Computed values

[r²SCAN] Os₂P₂Yb in I4/mmm, no. 139, Mössbauer hyperfine parameters of 189Os: isomer shift against a source of ¹⁸⁹Ir (Os) = 0.73 mm/s
[r²SCAN] LiMnP in P4/nmm: mean electron effective mass = 2.20 m_e